HfTi₃C₄ [C2/m, #12], (311̄) surface plane
functional: r²SCAN
remark: on (31−1), O next to Hf, H to C and Hf
r2SCAN activation energy for dissociation of adsorbed H₂O: 0.32 eV
r2SCAN TS energy for H₂O dissociation relative to the gas-phase molecule and clean surface: -0.465 eV